DFT results

Calculations on HfN2Ta (space group Pbcm) with r2SCAN, harmonic, at constant volume yield a constant-volume heat capacity at 298 K (r2SCAN, harmonic approximation) of 76.4 J/(mol K). In the lab, Pt (Fm-3m) shows a heat capacity of 25.4 J/(mol K) (300 K). Calculations on Pt (space group Fm-3m) with r2SCAN, harmonic, at constant volume yield a constant-volume heat capacity at 298 K (r2SCAN, harmonic approximation) of 24.2 J/(mol K). With r2SCAN, harmonic, at constant volume, we obtain for B4La2O9 (space group P-1) a constant-volume heat capacity at 298 K (r2SCAN, harmonic approximation) of 218 J/(mol K). Calculations on Al5Co4Mn (space group R-3m) with r2SCAN, harmonic, at constant volume yield a constant-volume heat capacity at 298 K (r2SCAN, harmonic approximation) of 216 J/(mol K).